Calculated properties

## KV4O10 (Cm)
r²SCAN+U results
unit cell volume (30 atoms): 407.4 Å³
volume per atom: 13.58 Å³

## KLaPdO3 (C2/m)
DFT (r2SCAN) results
unit cell volume: 384.2 Å³
number of formula units Z: 4
volume per atom: 16.01 Å³

## TiTaMo2 (F-43m)
HISS+SOC results
unit cell volume: 256.6 Å³
number of atoms in the cell: 16
volume per atom: 16.04 Å³

## Y6AsS5 (C2/m)
DFT (r2SCAN) results
unit cell volume (Z = 2): 520.8 Å³
volume per atom: 21.70 Å³

## Hf3ZrO8 (P-4m2)
DFT (PBEsol) results
unit cell volume: 130.4 Å³
number of formula units Z: 1

## TiGeO4 (I-4m2)
rev-vdW-DF2 results
unit cell volume: 136.2 Å³
number of atoms in the cell: 12

## La2Pd4AsP3 (Amm2)
DFT-LDA results
unit cell volume: 345.6 Å³
number of formula units Z: 2
volume per atom: 17.28 Å³

## Pt4Cu (I4/mmm)
r²SCAN+SOC results
unit cell volume (Z = 2): 145.6 Å³
volume per atom: 14.56 Å³

## Rh7Co (Fm-3m)
HISS results
remark: not the ground state
unit cell volume (Z = 4): 428.2 Å³

## Li2WCo3O8 (Cc)
PBE+U results
unit cell volume: 592.5 Å³
number of atoms in the cell: 56

## Lu3Al3V2O12 (Ia-3d)
DFT (r2SCAN) results
unit cell volume (Z = 8): 1760 Å³

## Mg2As2O7 (P21/c)
DFT (r2SCAN) results
unit cell volume (Z = 2): 258.3 Å³
volume per atom: 11.74 Å³